Task: estimate the r2SCAN meta-GGA result for Al$_{2}$AgMgSc$_{4}$ in R$\bar{3}$m.
Answer: Re(ε) at 633 nm -1.6 and imaginary dielectric function ε$_{2}$(633 nm) 19